{"compound": "Pt3BaGe2", "space_group": "P6/mmm", "method": "a learned potential, harmonic, at constant volume, on a structure that the potential relaxed and DFT didn't", "harmonic phonon heat capacity at 298 K calculated with a machine-learned potential [J/(mol K)]": 145.2}
{"compound": "Zn2O(CN2)", "space_group": "Pmn21", "method": "PET-MAD, harmonic, at constant volume, on a structure that the potential relaxed and DFT didn't", "harmonic phonon heat capacity at 298 K calculated with a machine-learned potential [J/(mol K)]": 106.2}
{"compound": "Si2OS3", "space_group": "P-31m", "method": "a learned potential, harmonic, at constant volume, without any electrons' part, on a structure that the potential relaxed and DFT didn't", "harmonic phonon heat capacity at 298 K calculated with a machine-learned potential [J/(mol K)]": 112.8}
{"compound": "Sc2Ba2Se5", "space_group": "C2/c", "method": "PET-MAD, harmonic, at constant volume, on a structure that the potential relaxed and DFT didn't", "harmonic phonon heat capacity at 298 K calculated with a machine-learned potential [J/(mol K)]": 215.1}